First-principles data

## Hf₂Au [I4/mmm]
DFT-r2SCAN results
superconducting temperature at other mu star (0.10): 0.00 K
superconducting temperature at other mu star (0.16): 0.00 K

## FeCoP [P6̄2m]
DFT-r2SCAN results
absorption of a small sphere in water (400 to 700 nm): 12 μm²/μm³
absorption of a small sphere in water (700 to 1350 nm): 3.0 μm²/μm³

## ErIrGe₂ [Immm]
DFT-r2SCAN results
bulk modulus: 138 GPa

## SnSi₇C₂ [Cm], under biaxial strain of -0.8% in the (001) plane
DFT-r2SCAN results
lattice constant a: 11.89 Å
lattice constant b: 3.595 Å
lattice constant c: 8.906 Å
density: 3.359 g/cm³
mean distance to the nearest neighbour: 2.111 Å
shortest distance from Si to its first shell of neighbours: 1.905 Å

## Ga₄PN₃ [Cm]
PET-OMAD-S (machine-learned potential) results
bulk modulus: 138 GPa

## Li3NbO4 [I-43m], Cl on O's site, site 24g at 0.12 0.12 0.64
r2SCAN with HSE06 band edges results
unpaired electrons (charge +1): 0.00
unpaired electrons (charge 0): 1
unpaired electrons (charge -1): 0.00

## SrTlO₆Br [P312], lattice fixed to that of SrTlO₆I
MACE-MPA-0 (machine-learned potential) results
shear modulus (Hill average): 26.62 GPa
Young's modulus (Hill average): 69.65 GPa
elastic constant C11: 126.9 GPa
elastic constant C12: 71.25 GPa
elastic constant C13: 27.96 GPa
elastic constant C33: 74.93 GPa

## Eu₂BrClF₂ [P4mm]
DFT-r2SCAN results
remark: without LO-TO splitting
highest zone-center phonon: 305 cm-1